Simulation summary

Within r2SCAN+U, Co2V2O7 (space group P-1) (remark: the magnetic order is undecided) is found to have a maximum atomic magnetic moment μ_max of 2.59 μ_B, a saturation magnetic polarisation Js of 0.26 T and an energy of the lowest non-ferromagnetic order relative to the ferromagnetic state of -2 meV per magnetic atom. Within GGA-PBEsol, lead at the magnesium position (Pb_Mg) (next to 8 Pt and 4 Zn) in ordered Mg0.75Zn0.25Pt (space group C2/m) (1 in 12) (remark: doubtful) is found to have a near-Fermi-level density of states (DOS, window half-width ≈ 0.4 eV) of 0.250 states/eV per atom. UB2O6 (space group C2/c) was studied in r2SCAN+rVV10, where its energy per unit area required to peel a layer from the bulk equals 24.9 meV/Å^2 and its exfoliation energy per unit area without the van der Waals term equals 11.7 meV/Å^2. Aluminum at the silicon position (Al_Si) in BaHfSi3O9 (space group P-6c2) (in the growth that favours it most) was studied in r2SCAN with HSE06 band edges (remark: further charges may be stable), where its formation energy for EF in the middle of the band gap equals 0.23 eV.